Calculated properties

the palladium nickel silicide PdNiSi2 (space group P21/m, No. 11) was studied in PET-OMAD-S (machine-learned potential), where its conventional cell volume (Z = 2) equals 105.9 Å³.

Within DFT (PBEsol), Ag4BC3 (space group P-6m2) is found to have a conventional cell volume (Z = 1) of 103.4 Å³.

Heusler InCu2Sc was studied in HSE06 hybrid DFT, where its conventional cell volume (16 atoms) equals 262.7 Å³.

the hafnium titanium silicide HfTi2Si3 (space group Cmmm, No. 65) was studied in PET-OMAD-S (machine-learned potential), where its conventional cell volume (Z = 2) equals 183.0 Å³.